First-principles data

With r²SCAN, we obtain for UGeAs (P4/nmm) (remark: the crystal is unstable) an energy given off in reacting with ice of 3.58 eV per molecule.
With r²SCAN, we obtain for URuB<sub>4</sub> (Cmmm) an energy given off in reacting with ice of 1.63 eV per molecule.
Calculations on U<sub>2</sub>CN (I4<sub>1</sub>/amd) with r2SCAN+rVV10 (remark: the crystal is unstable) yield an energy given off in reacting with ice of 3.63 eV per molecule.
With r²SCAN, we obtain for CuU<sub>3</sub>N<sub>6</sub> (P2<sub>1</sub>/m) (remark: the crystal is unstable) an energy given off in reacting with ice of 1.56 eV per molecule.
With GGA-PBE, we obtain for UAsS (P4/nmm) (species: ice, start: crystal) an energy given off in reacting with ice of 0.55 eV per molecule and a mass that the first step takes up from ice of 5.2 %.